## Mg-Pd-Hg-Zn compound Mg2Pd5Hg2Zn (P4/mmm, tetragonal)
PBEsol, quasi-harmonic to first order, at constant pressure, with the electrons' part, if any results
heat capacity at constant pressure at 300 K by PBEsol: 247 J/(mol K)

## rock-salt scandium nitride (ScN)
DFT-PBEsol results
direction-averaged CLTE at 300 K: 7.672 ppm/K
mean Gruneisen parameter ⟨γ⟩ (300 K): 1.764
constant-pressure heat capacity (Cp) at 300 K: 38.08 J/(mol K)
entropy at 298.15 K: 29.64 J/(mol K)
experiment: linear thermal expansion coefficient 8.4 10⁻⁶/K (face-centred cubic, 293 to 1343 K), heat capacity 37 J/(mol K), standard entropy 29.7 J/(mol K) (cubic, 298 K)

## RaOs4Sb12 (Im-3)
PBEsol, quasi-harmonic to first order, at constant pressure, with the electrons' part, if any results
heat capacity at constant pressure at 300 K by PBEsol: 422 J/(mol K)

## LiRh4AlGe2 (R-3m)
PBEsol, harmonic results
top-to-bottom frequency ratio of the lowest-lying gap in the PBEsol phonon spectrum (1 when there is no gap): 1.37
PBEsol zero-point energy: 39.8 meV per atom
vibrational entropy at 298 K (PBEsol): 227.2 J/(mol K)